First-principles data

## Pr2C2H (C2/m, #12)
r2SCAN results
shear modulus: 25 GPa
Young's modulus (Y): 66 GPa

## AgCdLiS4Si (I-4, #82)
AM05 results
remark: doubtful: it includes the strain energy of another functional's geometry
formation energy: -0.67 eV/atom

## hexagonal Tm (0001) on top of cubic LaSn3 (111)
r²SCAN+rVV10 results
work of separation: 2.53 J/m2
minimum atom–atom distance between film and substrate: 3.11 angstrom
contact potential difference: -0.06 eV

## Y4Pd2Ag (R-3m)
r2SCAN results
width of the hyperbolic region: 0.00 eV
average imaginary part of the interband relative permittivity (800–2500 nm): 37

## Bi2FeHo6 (P-62m, #189)
r²SCAN+rVV10 results
mean Ho Bader volume: 21.5 Å^3
mean Fe Bader volume: 32.5 Å^3
mean Bi Bader volume: 40.8 Å^3

## LaP (P63/mmc, #194)
HSEsol results
calculated E_g: 0.08 eV

## LiAlTe2 (I-42d), Ni on Li's site
r²SCAN+rVV10 with HSE06 band edges results
remark: further charges may be stable
emission FWHM at room temperature for electron capture in charge state +1: 0.26 eV

## La5NO2S4 (C2/m, #12), v_La defect, 4i position, fractional coordinates 0.27, 0, 0.21
r²SCAN with HSE06 band edges results
remark: further charges may be stable
(+/−) thermodynamic transition level above the valence band edge: 0.42 eV
(+/−) thermodynamic transition level below the conduction band edge: 1.85 eV
(−/3−) thermodynamic transition level above the valence band edge: 0.50 eV
(−/3−) thermodynamic transition level below the conduction band edge: 1.78 eV

## MnRhZn2 (Fm-3m, #225)
r2SCAN results
C_abs/V of a small sphere in water (400–700 nm): 15 μm²/μm³
C_abs/V of a small sphere in water (700–1350 nm): 5.3 μm²/μm³

## h-O3W (P6/mmm, #191), +2% (11-20) biaxial strain, out-of-plane dimension fixed
LAK results
calculated E_g: 1.08 eV
experiment: O3W (hexagonal, P6/mmm): optical gap = 3.17 eV (nanostructure, hydrothermal nanosheet film grown with 20% ethanol, UV-Vis Tauc plot)

## Co3Sr2 (P-3m1, #164)
r²SCAN+rVV10 results
formation energy: 0.11 eV/atom

## F6NaRu (R-3, #148), under biaxial strain of -1% in the (0001) plane
PBEsol results
remark: doubtful: it relaxed to a cell whose proportions differ from the given one's by over 8%
softest optical mode frequency at q = 0 (negative if unstable): 46.03 cm^-1

## Br4Li2Mg (Cmmm, #65)
r2SCAN results
high-frequency dielectric constant: 3.15
phonon contribution to the static permittivity: 6.72
refr. index: 1.77
refractive index anisotropy (Δn): 0.034
sub-gap reflectivity R: 0.078
high-frequency polarizability α_∞: 16.5 Å³ per formula unit

## DyRh2Si2 (I4/mmm, #139)
MGGAC results
magnetic moment: 0.97 μB/atom

## BrCaPYb (R3m, #160)
r²SCAN+rVV10 results
unscreened plasma frequency: 0.88 eV
rms Fermi velocity ⟨v_F²⟩^(1/2): 1.54 ×10⁵ m/s
ρ_0 × λ: 176 ×10⁻¹⁶ Ω m²
minimum unscreened plasma frequency: 0.79 eV
Drude plasma energy (maximum over directions): 0.92 eV
product of resistivity and electron mean free path along the most favourable axis: 157 ×10⁻¹⁶ Ω m²

## B2BaRh2 (Fddd, #70)
r2SCAN results
remark: metallic, and in good metals electrons carry most of the heat
bulk-to-shear modulus ratio: 2.30
v_l: 5.34 km/s
transverse speed of sound: 2.80 km/s
v_m: 3.13 km/s
θ_Debye: 370 K
lower limit of lattice thermal conductivity: 0.96 W/m·K

## Pd3Te4 (Fd-3m, #227)
PBEsol + SOC results
temperature coefficient of resistivity at room temperature: 0.35 % per K
ρ(77 K): 9.1 μΩ cm
ρ_wire (8 nm, 300 K, best of three axes): 60 μΩ cm
300 K current-weighted mean free path of conduction electrons: 4.4 nm
transport relaxation time τ_tr (Drude model, 300 K): 8.7 fs
Wiedemann–Franz electronic thermal conductivity at room temperature: 16 W/m·K

## O3SnSr (Imma, #74)
r2SCAN results
percent expansion of the a axis for 1% volume expansion: 0.36
per cent change in b-axis length for a unit-cell volume change of 1 per cent: 0.37
percentage lattice strain Δc/c at 1% volume dilatation: 0.27

## AgNCO (P21/m)
vdW-DF3-opt2 results
calculated E_g^dir: 3.091 eV

## tetragonal Ga2AsP (112) [zincblende (110)] covered by tetragonal InGaP2 (112) [zincblende (110)], coincidence cell 2
r²SCAN+rVV10 with HSE06 band edges results
remark: not checked against measurements
valence band offset (film relative to the substrate): -0.18 eV
conduction band offset (film relative to the substrate): -0.16 eV

## Bi2PdO4 (P4/ncc)
strained cells' stresses (r²SCAN) results
input longitudinal modulus for the AMSET calculation: 85 GPa

## Br6Fr2InNa (Fm-3m, #225)
r²SCAN+rVV10 results
K_0: 22 GPa

## Ge4SeSn2Te5 (P3m1, #156)
PET-MAD-S 1.6 (machine-learned potential) results
G_H: 20.43 GPa
VRH Young's modulus: 49.17 GPa
single-crystal elastic constant C11: 72.89 GPa
single-crystal elastic constant C12: 14.69 GPa
single-crystal elastic constant C13: 19.14 GPa
single-crystal elastic constant C33: 25.82 GPa

## Cu3NbV2 (P4/mmm, #123)
HSE06 results
calculated E_g: 0.00 eV